formula	symmetry	method	result
InB2N2P	P3m1	PBEsol	volume per atom 11.0 Å³ per atom
FeAl2F9	P-3m1	LDA+U	largest local spin magnetic moment μ_spin 4.277 Bohr magnetons